Simulation summary

Q: What does r2SCAN give for Sn2Co6B (Fm-3m)?
A: The formation energy is 0.09 eV per atom.

Q: What does r2SCAN give for Ga6CuCa (P4/mmm)?
A: The formation energy is -0.31 eV per atom.

Task: estimate the r2SCAN+rVV10 result for C16H15NO2 (P-1).
Answer: formation energy -0.12 eV per atom

Q: What does LDA give for In2Ni3Ca (P6/mmm)?
A: The formation energy is -0.20 eV per atom.

Q: What does r2SCAN give for Ga2B3N5 (Cm)?
A: The formation energy is -0.80 eV per atom.

Task: estimate the r2SCAN result for Ba2K14O9 (P-3).
Answer: formation energy -1.41 eV per atom

Q: What does r2SCAN give for Ga2Sc3Ge3 (I4cm)?
A: The formation energy is -0.66 eV per atom.

Q: What does revPBE give for NaCl-type SmTe (4f electrons in the valence)?
A: The formation energy is -1.66 eV per atom.

Q: What does r2SCAN+rVV10 give for YPSe3 (P2_1/c)?
A: The formation energy is -1.09 eV per atom.

Q: What does AM05 give for Al3Sc9SO2 (P-3m1) (remark: doubtful: it includes the strain energy of another functional's geometry)?
A: The formation energy is -1.30 eV per atom.

Task: estimate the r2SCAN result for Al3FeTi3Si2 (P-62m).
Answer: formation energy -0.48 eV per atom

Q: What does vdW-DF give for Tl3H2F (I4/mmm)?
A: The formation energy is -0.45 eV per atom.

Q: What does r2SCAN give for SnHg3S2F6 (P-3m1)?
A: The formation energy is -1.77 eV per atom.

Q: What does r2SCAN give for CuPd4Sb (Cmmm)?
A: The formation energy is -0.29 eV per atom.

Q: What does TM give for Sn4SeS3Te4 (Cm) (remark: doubtful: it includes the strain energy of another functional's geometry)?
A: The formation energy is -0.32 eV per atom.

Q: What does OFR2 give for chalcopyrite FeAgSe2?
A: The formation energy is -0.19 eV per atom.

Q: What does PBEsol give for NbAlCa2O6 (Fm-3m)?
A: The formation energy is -3.04 eV per atom.

Q: What does r2SCAN give for Ga2CaS4 (Fddd)?
A: The formation energy is -1.32 eV per atom.

Task: estimate the r2SCANh result for Cs2Mg3Te4 (Ibam).
Answer: formation energy -1.28 eV per atom

Task: estimate the MACE-MPA-0 (machine-learned potential) result for MoMn3Te4 (P-43m).
Answer: formation energy -0.06 eV per atom

Q: What does r2SCAN give for ZnPdRu2Sc4 (R-3m)?
A: The formation energy is -0.66 eV per atom.

Q: What does r2SCAN+U give for HfCoMg30O32 (P4/mmm)?
A: The formation energy is -2.95 eV per atom.

Task: estimate the PET-OMat-S+D3(BJ) (machine-learned potential) result for Sn3Hf2S4Se6 (P3m1).
Answer: formation energy -0.86 eV per atom

Q: What does r2SCAN give for CuRuSrGe2 (I-4m2)?
A: The formation energy is -0.40 eV per atom.